Computed values

Compound	Space group	Theory	Remark	Result
Cd5ZnS2Te4	P3m1	PET-OMat-S (machine-learned potential)	-	conventional cell volume 379.7 Å³; number of atoms in the cell 12
sigma-AlTa2	-	r2SCAN+rVV10	-	unit cell volume (30 atoms) 505.2 Å³; volume per atom 16.84 Å³
PbCdSn2Te4	C2/m	DFT (LDA)	-	unit cell volume (16 atoms) 478.3 Å³
GaCsOTe	Pmm2	DFT-PBEsol	-	volume of the conventional unit cell 115.2 Å³; number of atoms in the cell 4
rhodium triphosphide	Im-3	DFT-r2SCAN	-	unit-cell volume 517.1 Å³; number of atoms in the cell 32; volume per atom 16.16 Å³
ZnCu2Ni	P4/mmm	DFT-r2SCAN	-	unit cell volume 46.00 Å³; number of formula units Z 1
Gd2Y3P4	R-3m	DFT-r2SCAN	-	conventional cell volume (hexagonal axes, Z = 3) 678.2 Å³
Cu3Ti	Pm-3m	DFT-HSE06	doubtful	volume of the conventional unit cell (Z = 1) 54.75 Å³
MoZn3Ga3	R-3m	r2SCAN+SOC	-	unit cell volume (hexagonal axes, Z = 3) 334.8 Å³
GaBa6N5	P6_3/mcm	MACE-MPA-0 (machine-learned potential)	-	unit cell volume (Z = 2) 610.2 Å³
Pd7Ag	Fm-3m	DFT-HSE06	-	cell volume V (32 atoms) 487.4 Å³
TaSbNbAsO10	Amm2	DFT (LDA)	-	unit cell volume 427.9 Å³; number of formula units Z 2
K2SiTeO6	R3	DFT-r2SCAN	-	cell volume (hexagonal axes, Z = 3) 405.6 Å³; volume per atom 13.52 Å³
PtWTi2	Fm-3m	PET-OMat-S (machine-learned potential)	-	unit-cell volume 250.5 Å³; number of atoms in the cell 16
Be3AsN	R3c	DFT-r2SCAN	-	unit-cell volume (hexagonal axes) 286.2 Å³; number of formula units Z 6; volume per atom 9.540 Å³
gupeiite (triiron silicide)	-	SCAN	doubtful	volume of the unit cell (16 atoms) 174.9 Å³; volume per atom 10.93 Å³